| compound | method | closest atomic contact across the interface [Å] | interface dipole barrier [eV] |
|---|---|---|---|
| rhombohedral Pd$_{20}$Te$_{7}$(10$\bar{1}$1) on wurtz-stannite Cu$_{2}$ZnSiS$_{4}$(110) | r²SCAN+rVV10 | 2.35 | -0.0390 |
| rhombohedral NiS(11$\bar{2}$0) on rhombohedral RbLuS$_{2}$(10$\bar{1}$4) | r²SCAN+rVV10 | 2.20 | 1.41 |